Simulation summary

r2SCAN+rVV10 predicts that amorphous GeO2 (remark: a learned potential made the glass; this method failed its lab check; its conductivities tend to be low) has an Allen-Feldman thermal conductivity at 300 K of 0.565 W/m·K and a thermal diffusivity D at T = 300 K of 0.305 mm²/s. r2SCAN+rVV10 gives non-crystalline C$_{41}$Si$_{39}$N$_{13}$O$_7$ (2.547 g/cc) (remark: a learned potential made the glass; this method failed its lab check; its conductivities tend to be low) an Allen-Feldman thermal conductivity at 300 K of 1.09 W/m·K and a thermal diffusivity D at T = 300 K of 0.561 mm²/s. r2SCAN+rVV10 predicts that non-crystalline La$_2$O$_3$-Al$_2$O$_3$-BaO (molar ratio 55.5:26.4:18.2) (remark: a learned potential made the glass; this method failed its lab check; its conductivities tend to be low) has an Allen-Feldman thermal conductivity at 300 K of 0.692 W/m·K and a thermal diffusivity D at T = 300 K of 0.338 mm²/s. r2SCAN+rVV10 gives non-crystalline Ta$_2$O$_5$-Bi$_2$O$_3$-Al$_2$O$_3$ (molar ratio 61:29:10) (remark: a learned potential made the glass; this method failed its lab check; its conductivities tend to be low) an Allen-Feldman thermal conductivity at 300 K of 0.614 W/m·K and a thermal diffusivity D at T = 300 K of 0.278 mm²/s.